Simulation summary

1. caesium tantalate [Pbcm, #57]: DFT-r2SCAN unit cell volume 418.2 Å³, number of atoms in the cell 20
2. Zr3Rh2AuAl3 [P-62m]: DFT-PBEsol unit cell volume (9 atoms) 156.0 Å³, volume per atom 17.33 Å³